DFT results

[DFT (r2SCAN)] VFeTlS3 [P2_1/m]: average volume of thallium atoms by Bader partitioning = 30.7 Å3, average volume of iron atoms by Bader partitioning = 11.4 Å3, average volume of vanadium atoms by Bader partitioning = 9.8 Å3, average volume of sulfur atoms by Bader partitioning = 24.7 Å3
[DFT (r2SCAN)] CaLaCo2 [Amm2]: average volume of calcium atoms by Bader partitioning = 15.6 Å3, average volume of lanthanum atoms by Bader partitioning = 27.0 Å3, average volume of cobalt atoms by Bader partitioning = 25.6 Å3
[r2SCAN+rVV10] HfCe3Rb3S8 [R-3m]: average volume of rubidium atoms by Bader partitioning = 28.1 Å3, average volume of cerium atoms by Bader partitioning = 20.7 Å3, average volume of hafnium atoms by Bader partitioning = 12.7 Å3, average volume of sulfur atoms by Bader partitioning = 33.8 Å3
[r2SCAN+rVV10] PtBa6P2 [C2/m]: average volume of barium atoms by Bader partitioning = 49.9 Å3, average volume of platinum atoms by Bader partitioning = 46.4 Å3, average volume of phosphorus atoms by Bader partitioning = 43.8 Å3
[DFT (r2SCAN)] SnGa2S4 [Cccm]: average volume of tin atoms by Bader partitioning = 23.3 Å3, average volume of gallium atoms by Bader partitioning = 12.0 Å3, average volume of sulfur atoms by Bader partitioning = 27.7 Å3
[DFT (r2SCAN)] Co5Fe [C2/m]: average volume of iron atoms by Bader partitioning = 10.6 Å3, average volume of cobalt atoms by Bader partitioning = 11.1 Å3
[r2SCAN+rVV10] C8H18N10S2 [P-1]: average volume of carbon atoms by Bader partitioning = 9.2 Å3, average volume of hydrogen atoms by Bader partitioning = 5.4 Å3, average volume of nitrogen atoms by Bader partitioning = 13.6 Å3, average volume of sulfur atoms by Bader partitioning = 17.4 Å3
[r2SCAN+rVV10] C14H14N4O2 [P-1]: average volume of carbon atoms by Bader partitioning = 9.1 Å3, average volume of hydrogen atoms by Bader partitioning = 6.3 Å3, average volume of oxygen atoms by Bader partitioning = 18.0 Å3, average volume of nitrogen atoms by Bader partitioning = 11.4 Å3
[DFT (r2SCAN)] Ag5Cu2 [I4/mmm]: average volume of copper atoms by Bader partitioning = 12.6 Å3, average volume of silver atoms by Bader partitioning = 16.9 Å3
[DFT (r2SCAN)] ZrTlKF6 [P-31c]: average volume of potassium atoms by Bader partitioning = 20.6 Å3, average volume of thallium atoms by Bader partitioning = 33.5 Å3, average volume of zirconium atoms by Bader partitioning = 9.9 Å3, average volume of fluorine atoms by Bader partitioning = 18.3 Å3
[DFT (r2SCAN)] CuPd3Hf8 [P4/mmm]: average volume of hafnium atoms by Bader partitioning = 17.4 Å3, average volume of palladium atoms by Bader partitioning = 22.2 Å3, average volume of copper atoms by Bader partitioning = 19.0 Å3
[r2SCAN+rVV10] CuAg2SiTe4 [I-4]: average volume of silver atoms by Bader partitioning = 24.3 Å3, average volume of copper atoms by Bader partitioning = 16.6 Å3, average volume of silicon atoms by Bader partitioning = 17.1 Å3, average volume of tellurium atoms by Bader partitioning = 35.9 Å3